PET-OMat-S (machine-learned potential) gives hexagonal MgSnSeTe (space group P6$_3$mc) a unit-cell volume (8 atoms) of 258.9 Å³.
BEEF-vdW gives Mg2GaSbN4 (space group Pmc21) a unit cell volume (16 atoms) of 214.5 Å³.
mBEEF gives cubic CdCu$_2$Mg (space group Fm$\bar{3}$m) a volume of the unit cell of 245.4 Å³ and a number of formula units Z of 4.
DFT-r2SCAN predicts that thortveitite-type Sc$_2$Si$_2$O$_7$ has a unit cell volume of 253.0 Å³ and a number of atoms in the cell of 22.
DFT-r2SCAN predicts that Sn6SiO8 (space group F-43m) has a cell volume (60 atoms) of 1113 Å³.
DFT-r2SCAN gives monoclinic Ti$_3$Hf$_3$C$_2$N$_3$ (space group P2$_1$/m) a volume of the conventional unit cell of 261.4 Å³ and a number of formula units Z of 2.
HSEsol gives cubic TlCsCl$_3$ (space group Fm$\bar{3}$m) a unit cell volume (40 atoms) of 1353 Å³.
optB88-vdW predicts that tetragonal ZnCdO$_2$ (space group I4$_1$/amd) has a cell volume V of 187.4 Å³, a number of formula units Z of 4 and a volume per atom of 11.71 Å³.
DFT-HSE06 gives cubic Zn$_3$Sn (space group Pm$\bar{3}$m) a volume of the conventional unit cell (4 atoms) of 72.98 Å³.
r²SCAN+rVV10 gives orthorhombic AuZnF$_7$ (space group Pmma) a cell volume V (Z = 2) of 250.9 Å³.
r²SCAN+rVV10 predicts that monoclinic Bi$_2$Mg$_3$O$_{10}$H$_4$ (space group Cm) has a unit cell volume of 409.3 Å³, a number of atoms in the cell of 38 and a volume per atom of 10.77 Å³.
r²SCAN+rVV10 gives monoclinic SnCe$_2$Br$_8$ (space group C2/m) a unit cell volume (22 atoms) of 704.9 Å³.
rev-vdW-DF2 predicts that trigonal Sc$_2$C (space group P$\bar{3}$m1) has a unit cell volume (3 atoms) of 53.10 Å³.
DFT-PBEsol gives LaGa2 (space group P6/mmm) a unit-cell volume of 69.80 Å³ and a number of formula units Z of 1.
rSCAN predicts that trigonal ordered Ga$_{0.5}$Al$_{0.5}$P (space group P3m1) has a unit-cell volume of 162.8 Å³ and a number of atoms in the cell of 8.
HSE06+D3 predicts that α-KNO3 (space group Pnma) has a cell volume V of 309.0 Å³, a number of atoms in the cell of 20 and a volume per atom of 15.45 Å³.